Calculated properties

formula, symmetry, theory, remark, Pugh's ductility index (B/G), longitudinal sound velocity [km s⁻¹], transverse wave speed cT [km s⁻¹], average elastic wave velocity vm [km s⁻¹], TD [K], minimum lattice thermal conductivity [W/m-K]
Co2PtSe4, Fd-3m, r²SCAN, "metallic, and in good metals electrons carry most of the heat", 3.85, 4.39, 1.93, 2.18, 247, 0.67
Bi5Se5S2, C2/m, r2SCAN+rVV10, "metallic, and in good metals electrons carry most of the heat", 2.71, 2.84, 1.41, 1.59, 156, 0.34
K2NaInBi2, Ibam, r2SCAN+rVV10, -, 1.83, 2.57, 1.44, 1.61, 145, 0.28
SrYAuTe3, P21/m, r2SCAN+rVV10, -, 2.60, 2.97, 1.50, 1.68, 160, 0.34
Zr3Pt3Zn2Al, Amm2, r²SCAN, "metallic, and in good metals electrons carry most of the heat", 2.86, 4.71, 2.30, 2.59, 296, 0.77
BaAu2Zn2, P4/nmm, r²SCAN, "metallic, and in good metals electrons carry most of the heat", 4.16, 2.98, 1.27, 1.44, 151, 0.38
Co2Mn3O8, Pmn2_1, r2SCAN+U, -, 2.42, 7.03, 3.63, 4.06, 559, 1.7
CaZn13, Fm-3c, r²SCAN, "metallic, and in good metals electrons carry most of the heat", 1.64, 4.82, 2.80, 3.10, 370, 0.93
Ti2Co6B, Fm-3m, r²SCAN, "metallic, and in good metals electrons carry most of the heat", 2.14, 6.87, 3.68, 4.11, 555, 1.6
LiMo2SbO8, C2/c, r²SCAN, -, 1.48, 4.95, 2.95, 3.27, 422, 1.1
Sc2NiAgC, P4/mmm, r²SCAN, "metallic, and in good metals electrons carry most of the heat", 1.99, 6.06, 3.32, 3.70, 443, 1.1
Ca2Bi, I4/mmm, r2SCAN+rVV10, -, 1.29, 3.84, 2.37, 2.61, 244, 0.47
Cr3SnS8, R-3m, r²SCAN, "metallic, and in good metals electrons carry most of the heat", 1.93, 4.47, 2.48, 2.76, 303, 0.71
Ni3Zn2Si, Cmmm, r²SCAN, "metallic, and in good metals electrons carry most of the heat", 3.79, 5.39, 2.38, 2.69, 356, 1.1
Ti2TaBi, P4/mmm, r²SCAN, "metallic, and in good metals electrons carry most of the heat", 1.93, 4.55, 2.52, 2.80, 314, 0.75
La2Mo2O7, Pnnm, r2SCAN+U, -, 2.02, 5.88, 3.21, 3.58, 449, 1.2